Q: What does DFT-HSE06 give for cubic Li6PO5Cl [F-43m]?
A: The mean electron effective mass is 0.57 m_e.

Q: What does DFT-PBEsol give for CaFeOTe [P21/m] (remark: doubtful)?
A: The mean electron effective mass is 2.29 m_e.

Task: estimate the r2SCAN+rVV10 result for monoclinic C14H10AgN5O3S2 [P2/c].
Answer: mean electron effective mass 6.10 m_e

Task: estimate the DFT-r2SCAN result for trigonal AgMgF6 [P-31c].
Answer: mean electron effective mass 12.00 m_e

Q: What does DFT-r2SCAN give for trigonal Li2RaMg(PO4)2 [P-3]?
A: The mean electron effective mass is 0.47 m_e.

Q: What does DFT-r2SCAN give for orthorhombic lanthanum fluoride sulfide [Pnma]?
A: The mean electron effective mass is 1.80 m_e.

Q: What does rev-vdW-DF2 give for monoclinic ZnHg2S2Se [C2]?
A: The mean electron effective mass is 0.66 m_e.

Q: What does r2SCAN+rVV10 give for triclinic GdPSe3S [P-1]?
A: The mean electron effective mass is 0.99 m_e.

Q: What does DFT (LDA) give for tetragonal Cs2MgTiTe4 [I-42m]?
A: The mean electron effective mass is 1.06 m_e.

Q: What does mBJ give for monoclinic Cs2Mg2CuAgSe4 [C2/m]?
A: The mean electron effective mass is 0.46 m_e.

Task: estimate the DFT (LDA) result for MgCd2AsClI2 [Pm].
Answer: mean electron effective mass 0.18 m_e

Task: estimate the r2SCAN+rVV10 result for RbCdAuS2 [Pcca].
Answer: mean electron effective mass 0.42 m_e

Task: estimate the AM05 result for monoclinic CdGeZn2O4 [P2/m].
Answer: mean electron effective mass 0.49 m_e

Q: What does r2SCAN+rVV10 give for GdSI [Pmmn]?
A: The mean electron effective mass is 6.20 m_e.

Task: estimate the r2SCAN+rVV10 result for Rb4AgAuP2 [C2/m].
Answer: mean electron effective mass 0.37 m_e

Q: What does DFT (LDA) give for Ba2CuO2F [R-3m]?
A: The mean electron effective mass is 0.91 m_e.

Task: estimate the DFT-r2SCAN result for rhombohedral NaScTe2 [R-3m].
Answer: mean electron effective mass 0.62 m_e

Q: What does r2SCAN+U give for orthorhombic manganese selenate [Pnma]?
A: The mean electron effective mass is 0.52 m_e.

Task: estimate the rVV10 result for monoclinic GeSnS2Se2 [Cm] (remark: doubtful: the gap is so narrow that the bands may be inverted).
Answer: mean electron effective mass 0.14 m_e

Q: What does DFT-r2SCAN give for TlCuGaF6 [C2]?
A: The mean electron effective mass is 31.00 m_e.

Task: estimate the r2SCAN+rVV10 result for AgIn2AsTe2 [I-4m2].
Answer: mean electron effective mass 0.04 m_e

Task: estimate the DFT-r2SCAN result for rhombohedral strontium hafnate [R-3].
Answer: mean electron effective mass 0.47 m_e

Task: estimate the r2SCAN+D4 result for orthorhombic In5As3S2O [Pmm2].
Answer: mean electron effective mass 0.10 m_e

Q: What does r2SCAN+rVV10 give for triclinic C30H24Cl6N4O8Zn2 [P-1]?
A: The mean electron effective mass is 23.00 m_e.

Task: estimate the r2SCAN+rVV10 result for PbHgBr4 [C2/m].
Answer: mean electron effective mass 0.55 m_e

Task: estimate the mTASK result for AgLiHgSiTe4 [I-4] (remark: doubtful).
Answer: mean electron effective mass 0.20 m_e

Task: estimate the DFT-PBEsol result for monoclinic PNbO4 [C2/c].
Answer: mean electron effective mass 0.74 m_e

Q: What does r2SCAN+rVV10 give for rhombohedral Na2Ca3Br6Cl2 [R-3m]?
A: The mean electron effective mass is 0.41 m_e.

Q: What does r2SCAN+rVV10 give for triclinic C30H24N10O2 [P-1]?
A: The mean electron effective mass is 5.00 m_e.

Task: estimate the r2SCAN+rVV10 result for C18H22N2O10 [P-1].
Answer: mean electron effective mass 31.00 m_e

Task: estimate the DFT-r2SCAN result for Dy3O4Br [Cmcm].
Answer: mean electron effective mass 0.43 m_e

Q: What does r2SCAN+rVV10 give for BiY2FeO6 [R3] (remark: not the ground state; doubtful)?
A: The mean electron effective mass is 3.57 m_e.